{"formula": "defect chalcopyrite ZnAl2Te4", "xc": "r²SCAN", "κL along a at 300 K (BTE, r2SCAN) [W/(m K)]": 6.02, "lattice thermal conductivity along the b axis at 300 K (BTE, r2SCAN) [W/(m K)]": 6.02, "lattice thermal conductivity along the c axis at 300 K (BTE, r2SCAN) [W/(m K)]": 6.58, "phonon mean-free-path at a normalised accumulated thermal conductivity of 0.5 at 300 K (Peierls–Boltzmann equation, r²SCAN) [nm]": 99.9, "isotropic average of the lattice thermal conductivity tensor at 300 K without isotopic disorder (phonon Boltzmann equation, r2SCAN meta-GGA) [W/(m K)]": 6.41, "proportion of heat-carrying phonon scattering due to four-phonon interactions in an r2SCAN BTE calculation at 300 K [%]": 7.8}
{"formula": "Zr2Ru3PdSi3", "sg": "Amm2, no. 38", "xc": "HSE06", "theoretical band gap [eV]": 0.0}